Computed values

Within DFT (r2SCAN), FeSr2O3Br (P4/nmm, tetragonal) is found to have an average on-site plus induced spin moment μ_s per Fe of 4.72 μ_B.
CrKFr2H6 (Fm-3m, cubic) was studied in DFT (r2SCAN), where its average on-site plus induced spin moment μ_s per Cr equals 3 μ_B.
Within r2SCAN+U, MnCaNaO4 (Cmcm, orthorhombic) is found to have an average on-site plus induced spin moment μ_s per Mn of 2 μ_B.
Cs3PoF8 (I-42m, tetragonal) was studied in DFT (r2SCAN), where its average on-site plus induced spin moment μ_s per Po equals 0.33 μ_B.
HfMnSb2O8 (Cmmm, orthorhombic) was studied in r2SCAN+U, where its average on-site plus induced spin moment μ_s per Mn equals 5 μ_B.
Sr3CaFe4O12 (P4/mmm) was studied in DFT (r2SCAN), where its average on-site plus induced spin moment μ_s per Fe equals 3.89 μ_B.
VSrO3 (P2_1/m, monoclinic) was studied in r2SCAN+U, where its average on-site plus induced spin moment μ_s per V equals 1 μ_B.
Within r2SCAN+U, Fr2CrF5 (P4/mmm) is found to have an average on-site plus induced spin moment μ_s per Cr of 3 μ_B.
Within DFT (r2SCAN), CuV2Se2S2 (F-43m) is found to have an average on-site plus induced spin moment μ_s per V of 1.54 μ_B.
orthorhombic perovskite FeTmO3 was studied in DFT (r2SCAN), where its average on-site plus induced spin moment μ_s per Fe equals 4.73 μ_B.
Within DFT (r2SCAN), Fe2CrSe4 (P-1) is found to have an average on-site plus induced spin moment μ_s per Fe of 3.92 μ_B and an average on-site plus induced spin moment μ_s per Cr of 2.97 μ_B.
Rh2La5O12 (C2/m, monoclinic) was studied in DFT (r2SCAN), where its average on-site plus induced spin moment μ_s per Rh equals 1.5 μ_B.
Within DFT (r2SCAN), GaIrV2 (Immm, orthorhombic) (remark: The state that began with all its spins parallel has lost its moments, and lies 22 meV per spin above this order in r2SCAN, which is far less than parallel spins do in the model. So its spins don't follow the model, and none of these values can be relied on) is found to have an average on-site plus induced spin moment μ_s per V of 1.05 μ_B.
Cs3AgF7 (P4/mbm) was studied in DFT (r2SCAN), where its average on-site plus induced spin moment μ_s per Ag equals 0.99 μ_B.
Within r2SCAN+U+rVV10, NiSnCl6 (P-31c) is found to have an average on-site plus induced spin moment μ_s per Ni of 2 μ_B.
Within DFT (r2SCAN), HfAgGeO5 (C2/c, monoclinic) is found to have an average on-site plus induced spin moment μ_s per Ag of 1 μ_B.
Gd2ZnTiO6 (P21/c) was studied in DFT (r2SCAN), where its average on-site plus induced spin moment μ_s per Gd equals 7 μ_B.
Within r2SCAN+U, U3MnK2O11 (R-3c, rhombohedral) is found to have an average on-site plus induced spin moment μ_s per Mn of 5 μ_B.
TiMnK2S4 (Fddd, orthorhombic) was studied in r2SCAN+rVV10, where its average on-site plus induced spin moment μ_s per Mn equals 5 μ_B.
K2VF5·H2O (C2/c, monoclinic) was studied in r2SCAN+U, where its average on-site plus induced spin moment μ_s per V equals 2 μ_B.
Within DFT (r2SCAN), IrLaBa2O6 (R-3, rhombohedral) is found to have an average on-site plus induced spin moment μ_s per Ir of 1.98 μ_B.
PtCoPr2O6 (P2_1/c, monoclinic) was studied in r2SCAN+U, where its average on-site plus induced spin moment μ_s per Co equals 3 μ_B.
Cu(NO3)2 (P-1) was studied in r2SCAN+U+rVV10, where its average on-site plus induced spin moment μ_s per Cu equals 1 μ_B.
Within DFT (r2SCAN), Sr2YNi2AlO7 (Ima2) is found to have an average on-site plus induced spin moment μ_s per Ni of 1.87 μ_B.